Simulation summary

| crystal | symmetry | case | measured | theory | remark | result |
|---|---|---|---|---|---|---|
| orthorhombic AgB₃O₅ | Pna2₁ | - | - | GW (G0W0 from r2SCAN) | - | calculated direct band gap 4.87 eV; quasi-particle pole strength at the valence band top 0.78; spectral weight of the quasiparticle peak at the CBM 0.83; calculated band gap including spin-orbit coupling 4.66 eV; calculated Eg^dir (with SOC) 4.83 eV |
| RbSrHoBr6 | P-31c | - | - | r2SCAN+rVV10 | 4f levels left out | calculated direct band gap 5.21 eV |
| triclinic CoNiO₃ | P1̄ | - | - | HSE06 | - | calculated direct band gap 2.09 eV |
| K3B6O10Br | R3m | - | - | HSE06 | - | calculated direct band gap 6.65 eV; calculated band gap including spin-orbit coupling 6.52 eV; calculated Eg^dir (with SOC) 6.52 eV |
| Rb3LiTc2O8 | P-3m1 | - | - | HSE06 | - | calculated direct band gap 1.74 eV |
| trigonal FrNO₂ | P3₁21 | - | - | r²SCAN | - | calculated direct band gap 2.94 eV; calculated band gap including spin-orbit coupling 2.76 eV; calculated Eg^dir (with SOC) 2.92 eV |
| orthorhombic SnAg₂BaS₄ | I222 | structure relaxed at the r²SCAN level | - | HISS | - | calculated direct band gap 2.31 eV |
| montebrasite (LiAlPO₅H) | - | - | - | B3LYP | - | calculated direct band gap 8.16 eV |
| C10H6N2O4S | P-1 | - | - | r2SCAN+rVV10 | - | calculated direct band gap 1.76 eV |
| monoclinic Ti₆Ba₂O₁₁N₂ | Cm | - | - | HSE06 | - | calculated direct band gap 3.23 eV; calculated band gap including spin-orbit coupling 3.20 eV |
| tetragonal ZnCu₂GeTe₄ | I4̄ | - | - | HSE06 | - | calculated direct band gap 0.76 eV; calculated band gap including spin-orbit coupling 0.33 eV; calculated Eg^dir (with SOC) 0.51 eV |
| tetragonal MgP₂ | P4₁2₁2 | - | - | HSE06 | - | calculated direct band gap 2.23 eV |
| orthorhombic RbGeBr₃ | Pna2₁ | - | RbGeBr3 (perovskite): band gap 2.74 eV | HSE06 | - | calculated direct band gap 2.52 eV; calculated band gap including spin-orbit coupling 2.46 eV |
| triclinic Ca₂Sn₂OsO₂₄S₅ | P1 | - | - | r2SCANh | - | calculated direct band gap 2.57 eV; calculated band gap including spin-orbit coupling 1.95 eV; ρ 3.40 g/cm³; decomposition energy (negative if stable) 54 meV atom⁻¹ |
| monoclinic Ti₂MgO₅ | C2/c | - | Ti2MgO5 (Cmcm): band gap 3.6 eV (298 K); Ti2MgO5 (pseudobrookite, Cmcm): band gap 3.4 eV | HSE06 | - | calculated direct band gap 4.49 eV; calculated band gap including spin-orbit coupling 4.35 eV |
| tetragonal Dy₄Na₅Si₄O₁₆F | I4̄ | - | - | HSE06 | 4f levels left out | calculated direct band gap 6.72 eV |